Simulation summary

crystal; symmetry; functional; refractive index at 589 nm (across c); refractive index at 589 nm (along c)
KPbYCl6; P-31c; r²SCAN+rVV10 shifted to the HSE06 gap; 1.82; 1.76